First-principles data

Au3BaGa (space group I4mm) was studied in TM, where its average volume per atom equals 22.9 A^3/atom.

The S(O)-Ga(i) complex in monoclinic Ga2O3 was studied in DFT (r2SCAN) (remark: S_O–Ga_i(+3) may not be converged), where its trap level Et − Ev (+3/+1) equals 2.72 eV.